compound	symmetry	method	result
BaCdGe	No. 194	r2SCAN	volume of the conventional unit cell (6 atoms) 183.5 Å³
CaMgPCl	No. 166	PET-OMAD-S+D3(BJ) (machine-learned potential)	volume of the conventional unit cell (hexagonal axes, Z = 6) 527.6 Å³; volume per atom 21.98 Å³